DFT results

Sr4LaY3Te8 (R-3m) was studied in r²SCAN+rVV10, where its states at the Fermi level per eV per atom of its element (Sr 4d) equals 0.34, its states at the Fermi level per eV per atom of its element (La 5d) equals 1.03, its states at the Fermi level per eV per atom of its element (La 4f) equals 0.17, its states at the Fermi level per eV per atom of its element (Y 4d) equals 1.11, its states at the Fermi level per eV per atom of its element (Te 5s) equals 0.004 and its states at the Fermi level per eV per atom of its element (Te 5p) equals 0.063. CeGdPt6 (P4/mmm, #123) was studied in r2SCAN meta-GGA, where its states at the Fermi level per eV per atom of its element (Ce 5d) equals 0.16, its states at the Fermi level per eV per atom of its element (Ce 4f) equals 0.45, its states at the Fermi level per eV per atom of its element (Gd 5d) equals 0.15, its states at the Fermi level per eV per atom of its element (Gd 4f) equals 0.008 and its states at the Fermi level per eV per atom of its element (Pt 5d) equals 0.36. Y5Se7 (C2/m, #12) was studied in r²SCAN+rVV10, where its states at the Fermi level per eV per atom of its element (Y 4d) equals 0.27 and its states at the Fermi level per eV per atom of its element (Se 4p) equals 0.023. Within r2SCAN meta-GGA, Cr2VS4 (Pbam) is found to have a states at the Fermi level per eV per atom of its element (Cr 3d) of 0.32, a states at the Fermi level per eV per atom of its element (V 3d) of 1.40 and a states at the Fermi level per eV per atom of its element (S 3p) of 0.13. Within r2SCAN meta-GGA, Ca2Pd (Pnma, #62) is found to have a states at the Fermi level per eV per atom of its element (Ca 3d) of 0.35 and a states at the Fermi level per eV per atom of its element (Pd 4d) of 0.075. Sr2Cu3Al6 (P-62m) was studied in r2SCAN meta-GGA, where its states at the Fermi level per eV per atom of its element (Sr 4d) equals 0.35, its states at the Fermi level per eV per atom of its element (Cu 3d) equals 0.071 and its states at the Fermi level per eV per atom of its element (Al 3p) equals 0.36. Within r2SCAN meta-GGA, Ca2Zn5Si3 (P4mm, #99) is found to have a states at the Fermi level per eV per atom of its element (Ca 3d) of 0.24, a states at the Fermi level per eV per atom of its element (Zn 3d) of 0.010 and a states at the Fermi level per eV per atom of its element (Si 3p) of 0.29. Within r²SCAN+rVV10, La4AsP2 (Cmcm, #63) is found to have a states at the Fermi level per eV per atom of its element (La 5d) of 0.71, a states at the Fermi level per eV per atom of its element (La 4f) of 0.066, a states at the Fermi level per eV per atom of its element (As 4s) of 0.005, a states at the Fermi level per eV per atom of its element (As 4p) of 0.056 and a states at the Fermi level per eV per atom of its element (P 3p) of 0.053. Ir2GeSb (Pmc21, #26) was studied in r2SCAN meta-GGA, where its states at the Fermi level per eV per atom of its element (Ir 5d) equals 0.16, its states at the Fermi level per eV per atom of its element (Ge 4s) equals 0.020, its states at the Fermi level per eV per atom of its element (Ge 4p) equals 0.10, its states at the Fermi level per eV per atom of its element (Sb 5s) equals 0.021 and its states at the Fermi level per eV per atom of its element (Sb 5p) equals 0.084. Co3Pd (P63/mmc, #194) was studied in r2SCAN meta-GGA, where its states at the Fermi level per eV per atom of its element (Co 3d) equals 0.41 and its states at the Fermi level per eV per atom of its element (Pd 4d) equals 0.10. Within r2SCAN meta-GGA, BaLaGe (P4/nmm) is found to have a states at the Fermi level per eV per atom of its element (Ba 5d) of 0.24, a states at the Fermi level per eV per atom of its element (La 5d) of 0.57, a states at the Fermi level per eV per atom of its element (La 4f) of 0.055, a states at the Fermi level per eV per atom of its element (Ge 4s) of 0.014 and a states at the Fermi level per eV per atom of its element (Ge 4p) of 0.18. Within r²SCAN+rVV10, La4GeBi2 (I-42d, #122) is found to have a states at the Fermi level per eV per atom of its element (La 5d) of 0.92, a states at the Fermi level per eV per atom of its element (La 4f) of 0.080, a states at the Fermi level per eV per atom of its element (Ge 4s) of 0.007, a states at the Fermi level per eV per atom of its element (Ge 4p) of 0.12, a states at the Fermi level per eV per atom of its element (Bi 6s) of 0.006 and a states at the Fermi level per eV per atom of its element (Bi 6p) of 0.094. Within r2SCAN meta-GGA, YSc5Zn6 (Immm) is found to have a states at the Fermi level per eV per atom of its element (Y 4d) of 1.25, a states at the Fermi level per eV per atom of its element (Sc 3d) of 1.22 and a states at the Fermi level per eV per atom of its element (Zn 3d) of 0.020. Within r2SCAN meta-GGA, ordered Ba0.25Ca0.75Mg (P4/mmm, #123) is found to have a states at the Fermi level per eV per atom of its element (Ba 5d) of 1.51 and a states at the Fermi level per eV per atom of its element (Ca 3d) of 0.80. Within r2SCAN meta-GGA, Y2ZnGa2 (C2/m) is found to have a states at the Fermi level per eV per atom of its element (Y 4d) of 0.65, a states at the Fermi level per eV per atom of its element (Zn 3d) of 0.013, a states at the Fermi level per eV per atom of its element (Ga 4s) of 0.014 and a states at the Fermi level per eV per atom of its element (Ga 4p) of 0.24. MgCr6Ge6 (Amm2) was studied in r2SCAN meta-GGA, where its states at the Fermi level per eV per atom of its element (Cr 3d) equals 0.35, its states at the Fermi level per eV per atom of its element (Ge 4s) equals 0.023 and its states at the Fermi level per eV per atom of its element (Ge 4p) equals 0.14.